1. Y2Pt4Al3Sn [P-4m2]: r2SCAN conventional cell volume 189.4 Å³, number of formula units Z 1
2. Hf2ZrNbSe8 [P-4m2]: MACE-MPA-0 (machine-learned potential) conventional cell volume (12 atoms) 281.6 Å³